Calculated properties

formula, symmetry, method, remark, magnetic moment [μB/atom]
rhombohedral Ni5O8, R-3m, r2SCAN+U, -, 0.00
monoclinic Hf2Ti3Ni2, C2/m, DFT (r2SCAN), -, 0.00
orthorhombic Ti5CoPd4, Pmm2, DFT (r2SCAN), -, 0.00
cubic VCrZn4, F-43m, DFT (r2SCAN), -, 0.14
cubic MnRhCoAl, F-43m, DFT (r2SCAN), -, 1.08
trigonal GeSb4S7, P-3m1, HSE06+D3, -, 0.00
monoclinic Am5S6, C2/m, r2SCAN+rVV10, -, 3.00
DyScRu2Os2Si2C2, Amm2, DFT (r2SCAN), 4f moments left out, 0.00